La3 Mg4 Rh4 in Immm was studied in r2SCAN, where its unit-cell volume (22 atoms) equals 475.0 Å³.

Within EAM (force field), TiW in R-3m is found to have a unit-cell volume (hexagonal axes, 6 atoms) of 105.7 Å³.

Co1 Ga3 Y8 in P6_3mc was studied in r2SCAN, where its unit-cell volume (Z = 2) equals 608.6 Å³ and its volume per atom equals 25.36 Å³.

Hf2 Sc1 Zr2 in C2/m was studied in rev-vdW-DF2, where its unit-cell volume equals 223.2 Å³ and its number of atoms in the cell equals 10.